Computed values

SnGe5 (P3m1) by PET-OMat-S (machine-learned potential) → direction-averaged lattice contribution to the thermal conductivity at room temperature 19.36 W/mK, phonon thermal conductivity perpendicular to the c-axis at room temperature 21.10 W/mK, lattice thermal conductivity in the c direction at room temperature 15.89 W/mK, mean κ_lat of the monoisotopic crystal at room temperature 21.05 W/mK
ordered Al0.5Ga0.5N (No. 156), m/n superlattice, m = 3, n = 3 by PET-OMat-S+D3(BJ) (machine-learned potential) → direction-averaged lattice contribution to the thermal conductivity at room temperature 130.2 W/mK, phonon thermal conductivity perpendicular to the c-axis at room temperature 158.0 W/mK, lattice thermal conductivity in the c direction at room temperature 74.51 W/mK, mean κ_lat of the monoisotopic crystal at room temperature 141.4 W/mK
ordered In0.25Al0.75N (No. 156), under an applied pressure of 16 GPa by PET-OMAD-S (machine-learned potential) → direction-averaged lattice contribution to the thermal conductivity at room temperature 92.96 W/mK, phonon thermal conductivity perpendicular to the c-axis at room temperature 125.6 W/mK, lattice thermal conductivity in the c direction at room temperature 27.77 W/mK, mean κ_lat of the monoisotopic crystal at room temperature 93.34 W/mK